With DFT-HSE06, we obtain for Sr4I5F3 in P-62m, #189 a calculated least direct gap of 4.31 eV.
With DFT-r2SCAN, we obtain for Sn4AuK5 in I-4, #82 a volume of 39.5 Å³ per atom.
With r2SCAN+rVV10, we obtain for Mo3KHTe3 in P63/m, #176 a volume of 23.1 Å³ per atom.
Calculations on Cd6Sr3Sb4P2 in C2/m, #12 with r2SCAN+rVV10 yield a volume of 28.0 Å³ per atom.
Calculations on MoWCSi in P3m1, #156 with DFT-PBEsol yield an elastic Debye temperature of 577.1 K.
With DFT-r2SCAN, we obtain for CuBiBaS3 in Cmcm, #63 a density of 5.81 g/cm³, an energy above competing phases of -9 meV/atom and a cohesive energy of 3.94 eV/atom.
With DFT-r2SCAN, we obtain for Au2BaS2 in I4/mmm, #139 a density of 8.806 g/cm³, a mean distance to the nearest neighbour of 2.833 Å, a lattice constant a of 4.062 Å, a lattice constant c of 13.61 Å and a mean distance from the Au site to its 4 nearest neighbours of 2.721 Å.
Calculations on NaIrS2 in P-3m1 with DFT-HSE06 yield a calculated band gap of 2.22 eV.
With phonons alone in r2SCAN, at 300 K, we obtain for Sn2MgLa2 in P4/mbm, #127 a mean free path of electrons at 300 K in r2SCAN of 6.1 nm.
With r2SCAN+rVV10, we obtain for CsBrCl2 in Pa-3, #205 a formation energy of -1.30 eV per atom.
Calculations on cristobalite-type BPO4 in I-4 (+0.5% biaxial strain in the (001) plane) with DFT-r2SCAN yield an energy relative to the unstrained cell of -0.032 meV/atom and a mean in-plane stress, positive in tension of 0.441 GPa.
Calculations on HfFeCo in Imma (double counting: fixed, kelvin: 600) with PBEsol+DMFT at 600 K with a fixed double counting, paramagnetic yield a paramagnet's gap by DMFT of 0.0 eV, a mass enhancement by DMFT of 2.0, an electronic heat capacity coefficient γ by DMFT, per formula unit of 21.8 mJ/(mol K²), a paramagnet's largest lasting local moment along one axis by DMFT of 1.0 μB and a largest instantaneous local moment along one axis by DMFT of 2.03 μB.